First-principles data

Calculations on CeCoSi [P4/nmm, tetragonal] with PBEsol yield a net magnetic moment of 1.19 μB/formula unit.